First-principles data

r2SCAN predicts that Ho2RhIn8 (space group P4/mmm) has a mean net atomic charge of Ho from Bader analysis of 1.37 e, a mean net atomic charge of Rh from Bader analysis of -0.99 e and a mean net atomic charge of In from Bader analysis of -0.22 e. r2SCAN+U predicts that monoclinic NpCs4Br7 (space group #12) has a site-projected magnetic moment of Np of 3.76 μB. optB86b-vdW gives tetragonal Al5RuU (space group #123) (remark: not the ground state; doubtful: it includes the strain energy of another functional's geometry) a formation energy from the elements of -0.33 eV per atom. r2SCAN predicts that Fr2GdF6 (space group P-62m) has a formation energy from the elements of -3.19 eV per atom. HSE06 gives Pt3Al (space group Pm-3m) (+1.6% biaxial strain in the (110) plane) an electronic density of states near the Fermi level (within about 0.2 eV) of 0.499 states/eV per atom, an average electron speed at the Fermi level of 5.357 10⁵ m/s, a strain energy Es of 9.424 meV per atom and a mean in-plane normal stress in the tension-positive convention of 6.442 GPa. HSE06 gives triclinic C16H12Mn3N2O16 (space group #2) a calculated min. direct gap of 2.67 eV. r2SCAN gives monoclinic HfCr2S4 (space group #12) an rms displacement u_rms of Cr along [100] at T = 298 K of 0.081 angstrom, a √⟨u_b²⟩ of Cr at 298 K of 0.087 angstrom, a r.m.s. amplitude of thermal vibration of Cr along the c-axis at T = 298 K of 0.080 angstrom, an rms displacement u_rms of Hf along [100] at T = 298 K of 0.070 angstrom, a √⟨u_b²⟩ of Hf at 298 K of 0.077 angstrom and a r.m.s. amplitude of thermal vibration of Hf along the c-axis at T = 298 K of 0.081 angstrom. r2SCAN gives tetragonal PdNi2Cr (space group #123) an interband ε2 averaged over 800–2500 nm of 66. r2SCAN+rVV10 gives monoclinic Np2KRb3Te6 (space group #12) an energy offset ΔE to the next same-spin valence band of 0.03 eV. r2SCAN+U and HSE06 gives cubic Sn3MnBa4O12 (space group #229) an optical dielectric constant of 4.80, an ionic permittivity of 18.4, a refractive index (RI) of 2.19, an optical anisotropy Δn of 0.000, a reflectivity below the band gap of 0.139 and an electronic polarizability of 36.2 Å³ per formula unit. r2SCAN predicts that amorphous Fe55Co18B8P19 (at.%) (remark: a learned potential made the glass) has a density of 7.199 g/cm3, a mean coordination number (MCN) of 11.8, a bond length averaged over all bonds of 2.490 angstrom and a per-atom formation energy of -0.120 eV per atom. r2SCAN+rVV10 and r2SCAN gives rhombohedral Al3Ba3P5 (space group #167) a Fröhlich α (electrons) of 2.24, a stabilisation energy of the electron polaron of 65 meV, a polaron mass for electrons of 3.0 mₑ, a Fröhlich coupling constant α for holes of 1.81, a polaron binding energy for holes of 52 meV and a polaron mass for holes of 1.5 mₑ. r2SCAN gives CaFe2O4-type strontium yttrate a density of 5.35 g/cm3, a decomposition energy ΔEd (compound minus competing phases) of -11 meV per atom and a cohesive energy per atom of 6.68 eV per atom. When it is measured, the density is 5.28 g/cm³ (polycrystal, 298 K, 98.8% dense, geometric measurement). r2SCAN+U gives ScSnMoO6 (space group P42nm) a hole eff. mass (ab plane) of 7.8 mₑ and an effective hole mass along the crystallographic c axis of 9.7 mₑ. r2SCAN+U gives monoclinic VY2O5 (space group #15) an electron effective mass m* of 22.00 mₑ. r2SCAN predicts that tetragonal TiCeGe (space group #129) has a ratio of absorption cross-section to particle volume for a small sphere suspended in water at wavelengths of 400 to 700 nm of 15 μm²/μm³ and a ratio of absorption cross-section to particle volume for a small sphere suspended in water at wavelengths of 700 to 1350 nm of 5.4 μm²/μm³.